First-principles data

SnNb<sub>4</sub>Ta<sub>3</sub> (P4/mmm) was studied in DFT-r2SCAN, where its unscreened intraband plasma energy equals 4.62 eV, its minimum principal-axis bare plasma energy ħω_p,min equals 4.50 eV, its energy of the lowest-lying plasmon equals 20.47 eV, its plasmonic figure of merit −ε′/ε″ at 633 nm equals 0.21, its percentage of solar radiation absorbed by an opaque slab equals 39 % and its visible light transmittance of a 10 nm film equals 25 %.
Within DFT-r2SCAN, AlCuNiMn (F-43m) is found to have an unscreened intraband plasma energy of 6.94 eV, an energy of the lowest-lying plasmon of 15.69 eV, a plasmonic figure of merit −ε′/ε″ at 633 nm of 0.23, a percentage of solar radiation absorbed by an opaque slab of 36 %, a visible light transmittance of a 10 nm film of 38 % and an average imaginary part of the interband relative permittivity (800–2500 nm) of 14.